Formula & Symmetry & Method & ρλ along the worst axis [×10⁻¹⁶ Ω m²] \\
\hline
SmRu2CP & Cmcm & r2SCAN & 43.5 \\
Rh$_6$HfSiP$_3$ & P-6 & r2SCAN & 57.0 \\
IrRu$_3$ & Pmmn & r2SCAN & 6.13 \\
Rh$_4$ScCa$_2$Sb$_3$ & P-4m2 & r2SCAN & 25.3 \\